At the r2SCAN+rVV10 level, Nb3SeBr3Cl4 (#156) shows a calculated electronic band gap of a single layer of 1.08 eV.
According to r2SCAN+rVV10, InLiP2Se6 (#5) has a calculated electronic band gap of a single layer of 1.81 eV and a calculated lowest single-layer direct bandgap of 2.00 eV.
At the HSE06 level, PdBrCl3 (#1) shows a calculated electronic band gap of a single layer of 1.72 eV.
According to HSE06, NbNaOBr4 (#5) has a calculated electronic band gap of a single layer of 2.67 eV.
At the r2SCAN+rVV10 level, C14H12CoF2O6 (P21/c) shows a calculated electronic band gap of a single layer of 1.76 eV.
At the HSE06 level, Bi2OS2 (#12) shows a calculated electronic band gap of a single layer of 2.73 eV.
At the HSE06 level, BTe (#166) shows a calculated electronic band gap of a single layer of 2.48 eV.
At the HSE06 level, Sn2ZnF6 (#12) shows a calculated electronic band gap of a single layer of 4.61 eV.
According to r2SCAN+rVV10, AuSr2 (#12) has a calculated electronic band gap of a single layer of 0.00 eV.
According to HSE06, Pb4Bi2Te2Se5 (R-3m) has a calculated electronic band gap of a single layer of 0.98 eV.
At the r2SCAN+rVV10 level, CuPSe3 (#148) shows a calculated electronic band gap of a single layer of 0.00 eV.
According to HSE06, manganese bismuth telluride (#166) has a calculated electronic band gap of a single layer of 1.40 eV.
According to HSE06, Sn2CaF6 (#2) has a calculated electronic band gap of a single layer of 4.96 eV.
At the HSE06 level, V3Nb5S20 (#8) shows a calculated electronic band gap of a single layer of 0.61 eV.
At the HSE06 level, ThH2P2O6 (#164) shows a calculated electronic band gap of a single layer of 7.15 eV.
According to HSE06, Fe2(C2O4)(HPO4)2·2H2O (#2) has a calculated electronic band gap of a single layer of 4.08 eV.
At the r2SCAN+U+rVV10 level, FeMn3O8 (#166) shows a calculated electronic band gap of a single layer of 1.78 eV and a calculated minimum spin-conserving direct band gap of the monolayer of 2.01 eV.
At the HSE06 level, HfS2I2 (#12) shows a calculated electronic band gap of a single layer of 2.63 eV.
At the HSE06 level, FeCH3PO3·H2O (P21) shows a calculated electronic band gap of a single layer of 3.80 eV.
At the HSE06 level, AgTaO(SeO3)2 (Cmcm) shows a calculated electronic band gap of a single layer of 3.86 eV.
At the HSE06 level, ThPo2 (#164) shows a calculated electronic band gap of a single layer of 1.80 eV.
According to HSE06, InSe (P63/mmc) has a calculated electronic band gap of a single layer of 2.44 eV.